Calculations on Cr3GeC [Cmcm] with r2SCAN yield a theoretical density of 6.77 g cm⁻³, a formation energy ΔEcp relative to the most competing phases of -6 meV per atom, a cohesive energy per atom of 4.43 eV atom⁻¹ and an electronic density of states at the Fermi level N(EF) of 0.45 per eV per atom. Calculations on hexagonal Ca3RhIr2Sn3 [P-62m] with the learned potential PET-MAD, at its own relaxed structure and not DFT's yield a mean atomic volume of the MLFF-optimized structure of 21.52 A^3/atom, an E_f (MLIP energies, MLIP-relaxed geometries) of -0.651 eV atom⁻¹ and a ML-potential decomposition energy (negative if stable, all structures relaxed with the same potential) of 46 meV per atom. Calculations on SBr2 [Cc] with rev-vdW-DF2 yield a theoretical density of 3.62 g cm⁻³ and a formation energy ΔEcp relative to the most competing phases of 115 meV per atom. Calculations on tetragonal Li2InGaTe4 [I-4] with LDA (remark: doubtful) yield an average electron effective mass of 0.20 m0. Calculations on tetragonal Na2Sr2Tl [I4/mmm] (wavelength: 633, thickness: 10) with PBEsol yield a lowest plasma energy Ep over electric-field directions of 3.94 eV, an intermediate-to-maximum principal plasma frequency ratio of 1, a reflectance at 633 nm of 71 %, a plasmonic quality factor −ε1/ε2 at 633 nm of 1.50, a L* value of 84 and a color coordinate a* of 3. With PBE, we obtain for hexagonal LaNi2 [P6/mmm] a shear elastic modulus of 23.9 GPa and a Young's modulus (Y) of 66 GPa. With r2SCAN, we obtain for ThFe2SiP [P4/mmm] a theoretical density of 8.60 g cm⁻³, a formation energy ΔEcp relative to the most competing phases of 116 meV per atom, a cohesive energy per atom of 5.38 eV atom⁻¹ and an electronic density of states at the Fermi level N(EF) of 0.47 per eV per atom. Calculations on trigonal ScAlGaN3 [P3m1] with PET-MAD-S 1.6 (machine-learned potential) yield a lowest q = 0 optical phonon frequency ν_opt (minus sign if imaginary) of 140.6 1/cm, an average κL at 300 K of 10.22 W/m·K, a lattice thermal conductivity perpendicular to the c axis at 300 K of 10.63 W/m·K, a κL along the c axis at 300 K of 9.388 W/m·K and a directionally averaged lattice thermal conductivity at 300 K without isotope scattering of 10.27 W/m·K. With r2SCAN, we obtain for RbNaGe2I6 [P1] a net magnetic moment μ of 0.00 μB/atom. With r2SCAN, we obtain for trigonal BaCdSbH [P3m1] a calculated Kane parameter Ep for the transition across the lowest direct bandgap of 9.96 eV and a calculated blueshift of the optical absorption onset from the electronic band gap of 0.08 eV. Calculations on tetragonal Cu2MoRu [P4/mmm] with r2SCAN yield a lowest q = 0 optical phonon frequency ν_opt (minus sign if imaginary) of 110.0 1/cm. Calculations on CsSrAu4 [P6/mmm] with r2SCAN yield a theoretical density of 9.50 g cm⁻³, a formation energy ΔEcp relative to the most competing phases of 2 meV per atom, a cohesive energy per atom of 3.25 eV atom⁻¹ and an electronic density of states at the Fermi level N(EF) of 0.25 per eV per atom.